Simulation summary

## orthorhombic Zr₃PtC in Imma, No. 74
r²SCAN results
interband imaginary permittivity ε″ at 3 eV: 9.6
interband imaginary permittivity ε″ at 5 eV: 11

## LiAcPd2Ge in I-4m2
r²SCAN results
volume per atom: 20.1 Å³ per atom